First-principles data

| formula | space group | system | method | remark | result |
|---|---|---|---|---|---|
| CuNi3O4 | I4/mcm | - | r²SCAN, harmonic, at constant volume | - | constant-volume heat capacity at 298 K (r2SCAN, harmonic approximation) 164.0 J/(mol K) |
| Ba6Mn2N6O | R-3 | - | PBEsol+DMFT | - | Sommerfeld coefficient γ 82.58 mJ/(mol K²) |
| Pd2Sn4Sb | R-3m | - | PBEsol+DMFT | - | Sommerfeld coefficient γ 8.568 mJ/(mol K²) |
| CrAu6In | P4/mmm | - | r²SCAN | - | energy above hull (E_hull) 31 meV per atom; atomisation energy per atom 3.39 eV atom⁻¹; density of states at the Fermi level 0.30 per eV per atom; band-structure Sommerfeld coefficient γ_band 5.60 mJ/(mol K²); calculated density 15.75 g/cm^3; ΔH_f (incl. SOC) -0.093 eV atom⁻¹ |
| Pb2VO4 | I4/mmm | on the lattice of Ba2VO4 | PBEsol+DMFT | - | Sommerfeld coefficient γ 49.532 mJ/(mol K²) |
| Na4CoTeO6 | P2/c | - | r²SCAN+U | - | isochoric heat capacity C_V at T = 50 K 30 J/(mol K); isochoric heat capacity C_V at T = 100 K 97 J/(mol K); isochoric heat capacity C_V at T = 200 K 193 J/(mol K); isochoric heat capacity C_V at T = 298 K 239 J/(mol K); isochoric heat capacity C_V at T = 600 K 282 J/(mol K); isochoric heat capacity C_V at T = 1000 K 293 J/(mol K) |
| NaMnCrF6 | P321 | - | r²SCAN+U | - | vibrational entropy at 50 K 15.3 J/(mol K); vibrational entropy at 100 K 56.7 J/(mol K); vibrational entropy at 200 K 143.1 J/(mol K); vibrational entropy at 298 K 213.3 J/(mol K); vibrational entropy at 600 K 355.5 J/(mol K); vibrational entropy at 1000 K 467.1 J/(mol K) |
| non-crystalline Bi2O3-WO3-Nb2O5-Ta2O5 (30.5 mol% WO3, 10.2 mol% Nb2O5 and 10.2 mol% Ta2O5, balance Bi2O3) | - | - | r²SCAN+rVV10 | a learned potential made the glass | S_vib(300 K) 3.04 k_B per atom; ZPVE 61.0 meV per atom |
| Cu3CoCr8Se16 | P-4m2 | - | r²SCAN | - | energy above hull (E_hull) 2 meV per atom; atomisation energy per atom 3.73 eV atom⁻¹; density of states at the Fermi level 0.35 per eV per atom; band-structure Sommerfeld coefficient γ_band 23.2 mJ/(mol K²); calculated density 5.71 g/cm^3 |
| NbCo2Ir | Cmcm | - | r²SCAN | - | energy above hull (E_hull) 13 meV per atom; atomisation energy per atom 6.03 eV atom⁻¹; density of states at the Fermi level 0.51 per eV per atom; band-structure Sommerfeld coefficient γ_band 4.76 mJ/(mol K²); calculated density 12.67 g/cm^3; ΔH_f (incl. SOC) -0.284 eV atom⁻¹ |
| NiAs-type NbS | P63/mmc | started as NiAs type | PBEsol+DMFT | - | Sommerfeld coefficient γ 3.584 mJ/(mol K²) |
| Rb2InGe4As7 | Cm | - | r²SCAN, harmonic, at constant volume | - | constant-volume heat capacity at 298 K (r2SCAN, harmonic approximation) 332 J/(mol K) |